NaCoZr2F11 (C2/m)
functional: r²SCAN+U
mean field temperature: 1.8 K
Curie Weiss temperature: -1.9 K

monoclinic barium cadmium antimonide (Ba2Cd2Sb3) (C2/m), (001) facet, outermost layer Ba, subsurface Sb
functional: r²SCAN+rVV10
tensile surface stress averaged over directions: 0.2 N/m

LaCuAuGe2 (I-4m2)
functional: DFT-PBEsol
formation energy: -0.62 eV per atom

tetragonal strontium tin selenide (Sr4SnSe5) (I4)
functional: r²SCAN+rVV10
energy above hull: 20 meV/atom
cohesive energy: 4.46 eV/atom
density: 4.78 g/cm³
formation energy with spin-orbit coupling: -1.982 eV/atom

trigonal GeO2(10-10)/rhombohedral MoS2(0001)
functional: r²SCAN+rVV10
shortest distance across: 2.54 Å

orthorhombic dysprosium tantalum nitride (DyTaN2) (Pnma)
functional: DFT (r2SCAN)
volume: 12.5 Å³ per atom

MgAl2Te3Se (P1)
functional: r²SCAN and r²SCAN+rVV10
static dielectric constant: 8.3

monoclinic S5 Sc5 Se1 (C2/m), (100) facet, 16.4-Å-thick slab
functional: DFT (LDA)
remark: doubtful: it includes the strain energy of another functional's geometry
surface energy: 1.76 J/m²